DFT results

## ordered Sc$_2$Te$_{0.25}$Se$_{0.75}$ (space group I4mm, No. 107)
MACE-MPA-0 (machine-learned potential) results
remark: without LO-TO splitting
top zone-centre optical mode: 214 1/cm

## YAgTe2 (space group C2/m)
DFT-PBEsol results
remark: without LO-TO splitting
top zone-centre optical mode: 172 1/cm